Task: estimate the r2SCAN+rVV10 result for 2H-tungsten disulfide in P6₃/mmc, #194.
Answer: cell volume 108.7 Å³ and number of formula units Z 2

Q: What does PET-OMat-S (machine-learned potential) give for cubic lithium iodide?
A: The unit cell volume (Z = 4) is 217.8 Å³.